Calculated properties

Hartree-Fock gives monoclinic SSe3SiSn2 (Cm, #8) (Cm-ordered, unlike-pair fraction 33%) (remark: doubtful: it includes the strain energy of another functional's geometry) an energy measured from that of the Cm ordering with an unlike-pair fraction of 56% of 19.11 meV per atom.